{"formula": "CuZnHgBSe4", "sg": "C2", "xc": "DFT (PBEsol)", "remark": "doubtful: the cell and its end members may not have kept one structure", "mixing energy relative to CuHg2BSe4 and CuZn2BSe4 in the I-4 structure [meV atom⁻¹]": -11.34}